C₂H₁₄Mn₂N₂O₁₀P₂ (P1, no. 1) was studied in r2SCAN+U+rVV10, where its in-plane m_h* equals 27 mₑ, its density of states effective mass of holes equals 14 mₑ, its effective valence band density of states (300 K) equals 1.3e+21 cm^-3, its splitting between the top valence band and the next same-spin band equals 0.21 eV and its depth of the opposite-spin valence-band top below the VBM equals 0.03 eV.